Simulation summary

We ran r2SCAN on RuAl$_{14}$ [P4$_2$/mnm, no. 136] and found that its real relative permittivity (n² − k²) at 633 nm is -38 and its dielectric loss factor ε″ at 633 nm wavelength is 39.

When YInTe$_2$ [R$\bar{3}$m, no. 166] is calculated with r2SCAN0, the calculated minimum direct energy gap is 2.168 eV.

We ran r2SCAN+rVV10 on Sr$_2$Pd$_4$AuBi$_3$ [P$\bar{4}$m2, no. 115] and found that its 6p-projected electron count per Bi site in the occupied bands is 3.7 and its normalized first moment of the occupied Bi 6p projected density of states about E$_F$ is -3.06 eV.

When CeRuAsO [P4/nmm, no. 129] is calculated with r2SCAN, the Fermi-level density of states is 0.60 per eV per atom.

We ran r2SCAN on Hf$_4$ZnC$_2$Sb [P$\bar{6}$m2, no. 187] and found that its ω$_p$ is 4.07 eV, its root-mean-square Fermi velocity is 4.72 ×10⁵ m/s, its ρλ is 16.0 ×10⁻¹⁶ Ω m², its lowest plasma frequency ω$_p$ is 2.13 eV, its max. plasma freq. is 4.75 eV and its ρ × λ (best axis) is 12.4 ×10⁻¹⁶ Ω m².

When Sr$_2$Mn$_2$O$_5$ [Pbam, no. 55] is calculated with Boltzmann equation in r2SCAN+U (remark: without scattering by spins), the κ$_{lat}$ anisotropy ratio (max/min) at 300 K from BTE calculations using r2SCAN with a Hubbard U correction is 1.52, the minimum over directions of the lattice thermal conductivity κ$_l$ at 300 K from Boltzmann transport using r2SCAN with a Hubbard U correction is 4.18 W/(m K), the r2SCAN+U BTE lattice thermal conductivity κ$_{lat}$ at 300 K, averaged over x, y and z is 5.02 W/(m K) and the r2SCAN+U direction-averaged lattice thermal conductivity κ$_L$ for 20 nm grains at 300 K is 2.78 W/(m K).

We ran r2SCAN on barium metatantalate [P$\bar{3}$1m, no. 162] (biaxially strained by +1.5% in the (11$\bar{2}$0) plane) and found that its lowest zone-center optical phonon frequency (negative if imaginary) is 16.87 cm-1, its mean electronic dielectric constant ε$_∞$ is 3.667 and its mean long-wavelength refractive index is 1.915.

We ran r2SCAN+rVV10 on Na$_2$PrErSe$_4$ [P2/m, no. 10] and found that its nearest-neighbour bond length d(Er–Se) is 2.85 Å, its nearest-neighbour bond length d(Pr–Se) is 2.95 Å and its nearest-neighbour bond length d(Na–Se) is 2.97 Å.

When electrons in the conduction band of InTa$_3$O$_9$ [P2$_1$/m, no. 11] is calculated with r2SCAN with spin–orbit coupling, the (PF/τ)_max (300 K, abs(S) ≥ 100 μV/K) is 4.7 ×10¹⁰ W/(m K² s).

We ran r2SCAN on ordered ZrAs$_{0.25}$P$_{0.75}$ [R$\bar{3}$m, no. 166] and found that its ε″ (interband, 0.5 eV) is 55, its ε″ (interband, 0.75 eV) is 28, its ε″ (interband, 1 eV) is 41, its ε″ (interband, 1.25 eV) is 22, its ε″ (interband, 1.5 eV) is 14 and its ε″ (interband, 2 eV) is 10.

When Sc$_4$Pd$_4$Pt$_5$ [I4/m, no. 87] is calculated with r2SCAN, the resistivity–mean free path product along the worst axis is 21.8 ×10⁻¹⁶ Ω m².

When KTl$_2$In$_3$Te$_2$Se$_4$ [I4/mcm, no. 140] is calculated with r2SCAN+rVV10, the mass density is 6.35 g/cc, the energy relative to competing phases is 8 meV atom⁻¹ and the cohesive energy is 3.18 eV/atom.

When an interstitial hydrogen atom in STO [P4mm, no. 99] (at the defect's most favorable μ limit) is calculated with r2SCAN with HSE06 band edges (remark: By its imaginary polar vibration the perfect crystal would distort at 0 K, and these numbers are for the undistorted form), the E$_{form}$ (E$_F$ at midgap) is 0.46 eV.

When monoclinic wolframite-type copper tungstate [P2/c, no. 13] is calculated with r2SCAN, the equilibrium crystal shape (ECS) elongation is 1.15, the flatness of the equilibrium crystal habit is 1.14, the Wulff area ratio A$_{hkl}$/A$_{total}$ for the dominant form is 39 %, the area-averaged γ of the equilibrium crystal shape (ECS) is 0.714 J/m² and the formation energy of a 5 nm nanoparticle is -1.719 eV/atom.

We ran r2SCAN+rVV10 on I4/mmm VNi3(101) on P21/c Sr2B2O5(001) and found that its shortest interfacial contact distance is 1.97 Å and its interfacial dipole is 2.47 eV.

When germanium diiodide [P6$_3$mc, no. 186] is calculated with r2SCAN+rVV10, the root-mean-square displacement of Ge along one axis at 298 K is 0.162 Å and the root-mean-square displacement of I along one axis at 298 K is 0.129 Å.